DFT results

## YScCu2O2Te2 (P4mm)
DFT-PBEsol results
unit cell volume (8 atoms): 137.4 Å³

## MgZrBi (P4/nmm)
DFT-r2SCAN results
conventional cell volume (6 atoms): 146.6 Å³
volume per atom: 24.44 Å³

## digold trioxide (Fdd2)
MACE-MPA-0 (machine-learned potential) results
cell volume V (Z = 8): 565.8 Å³

## BiSbO3 (Pna21)
DFT-PBEsol results
volume of the unit cell: 342.7 Å³
number of formula units Z: 4
volume per atom: 17.13 Å³

## Ga2HfZrP4F2 (Imm2)
PET-OMAD-S+D3(BJ) (machine-learned potential) results
unit cell volume (20 atoms): 365.4 Å³

## Rb2InAcCl6 (P21/c)
r2SCAN+rVV10 results
unit cell volume: 693.8 Å³
number of atoms in the cell: 20

## antiperovskite ZnCNi3
DFT (LDA) results
conventional cell volume: 50.20 Å³
number of formula units Z: 1

## TaVS5 (I4mm)
DFT-PBE results
unit-cell volume: 448.1 Å³
number of atoms in the cell: 14

## TaMo3Ru4Au4 (Imm2)
DFT-HSE06 results
unit cell volume: 377.3 Å³
number of formula units Z: 2

## Ga2Al3P2Sb3 (Cm)
PET-OMat-S (machine-learned potential) results
volume of the conventional unit cell: 522.7 Å³
number of atoms in the cell: 20

## Sn3Se4 (R-3m)
r2SCAN+rVV10 results
unit cell volume (hexagonal axes, Z = 3): 550.8 Å³

## Mn4Al3 (C2/m)
DFT-r2SCAN results
volume of the conventional unit cell (Z = 2): 202.0 Å³